* Be2TeSe (space group I-42d), electrons as charge carriers: HSE06+SOC S (600 K, doping 1e+18 cm⁻³) -562 uV/K, S (600 K, doping 1e+19 cm⁻³) -365 uV/K, S (600 K, doping 1e+20 cm⁻³) -179 uV/K, S (600 K, doping 1e+21 cm⁻³) -54 uV/K
* Pd3Sn(110) [Pm-3m]/ZnAl2O4(110) [Fd-3m] interface: r2SCAN+rVV10 minimum atom–atom distance between film and substrate 2.18 Å, interfacial dipole energy -0.74 eV